Computed values

1. MgScBi [#129]: LAK volume of the conventional unit cell 159.7 Å³, number of atoms in the cell 6, volume per atom 26.61 Å³
2. ScCuTe2 [R-3m]: HISS conventional cell volume (hexagonal axes, 12 atoms) 295.8 Å³, volume per atom 24.65 Å³
3. InGaS2Se [#36]: DFT-LDA unit-cell volume 449.7 Å³, number of atoms in the cell 20, volume per atom 22.48 Å³
4. copper titanate (CuTiO3) [#44]: r2SCAN+U cell volume V (40 atoms) 405.6 Å³
5. Ga3AlSbAs3 [#6]: GFN1-xTB (tight binding) unit cell volume 196.2 Å³, number of formula units Z 1
6. ScIn2Se4 [#166]: r2SCAN+rVV10 cell volume V (hexagonal axes) 574.6 Å³, number of atoms in the cell 21
7. TaMoO4 [#2]: HSE06 hybrid DFT volume of the conventional unit cell (12 atoms) 159.2 Å³, volume per atom 13.27 Å³
8. GaN [P42/mnm]: GFN1-xTB (tight binding) cell volume 108.9 Å³, number of formula units Z 4
9. Cr2CdC [#160]: r2SCAN meta-GGA unit cell volume (hexagonal axes, 12 atoms) 154.6 Å³
10. α-strontium metasilicate [#15]: DFT (PBEsol) cell volume 886.8 Å³, number of atoms in the cell 60, volume per atom 14.78 Å³
11. FeSeO [P21/c]: DFT (PBEsol) unit-cell volume 139.6 Å³, number of formula units Z 4
12. Tl2ZrSi3O9 [#176]: r2SCAN meta-GGA unit cell volume 437.4 Å³, number of formula units Z 2
13. Pd2BiPo [P-6m2]: r2SCAN meta-GGA conventional cell volume (Z = 1) 92.48 Å³
14. MnSn4Te5 [#79]: MACE-MPA-0 (machine-learned potential) volume of the conventional unit cell (20 atoms) 623.0 Å³
15. KCu(SO4)2 [#2]: r2SCAN meta-GGA volume of the unit cell 161.8 Å³, number of atoms in the cell 12, volume per atom 13.48 Å³
16. EuYAl2O6 [Pmc21]: r2SCAN meta-GGA volume of the unit cell 205.8 Å³, number of formula units Z 2
17. BaSnZr2O6 [#121]: DFT (PBE) unit-cell volume (20 atoms) 292.6 Å³
18. CdMg4STe4 [Imm2]: HSE12 unit cell volume 631.1 Å³, number of formula units Z 2, volume per atom 31.56 Å³
19. RaSr3I8 [#166]: r2SCAN+rVV10 unit cell volume (hexagonal axes) 1715 Å³, number of atoms in the cell 36, volume per atom 47.63 Å³
20. LuMn6GaSn5 [#187]: r2SCAN meta-GGA unit-cell volume 243.2 Å³, number of formula units Z 1
21. Zr6N6TeS2 [#162]: r2SCAN+SOC conventional cell volume 230.9 Å³, number of atoms in the cell 15
22. CsMo2Se6 [#227]: DFT (PBE) unit-cell volume 2347 Å³, number of atoms in the cell 72, volume per atom 32.60 Å³
23. U4PdGa12 [#229]: r2SCAN meta-GGA conventional cell volume 639.5 Å³, number of formula units Z 2
24. Mg3Pd3Ga8 [Immm]: r2SCAN meta-GGA conventional cell volume 490.3 Å³, number of formula units Z 2
25. Hf2Pd3Cu2 [#12]: r2SCAN meta-GGA unit cell volume (Z = 2) 216.7 Å³
26. LaRu2SiAs [I4mm]: optB88-vdW volume of the conventional unit cell (Z = 2) 186.0 Å³
27. zinc-blende aluminum phosphide [#216]: DFT (PBE) volume of the unit cell (Z = 4) 167.1 Å³
28. RhAu2Zn3 [#123]: r2SCAN meta-GGA conventional cell volume 89.22 Å³, number of atoms in the cell 6
29. VWSn2 [#13]: r2SCAN meta-GGA conventional cell volume (80 atoms) 1845 Å³, volume per atom 23.06 Å³
30. CaWO3 [#74]: DFT (PBEsol) cell volume V 237.1 Å³, number of atoms in the cell 20
31. Mg3Fe8Cr(SO4)8F8 [P-1]: r2SCAN+U conventional cell volume (60 atoms) 735.0 Å³
32. Ba2Pd4AuBi3 [#115]: r2SCAN+rVV10 volume of the unit cell 250.0 Å³, number of atoms in the cell 10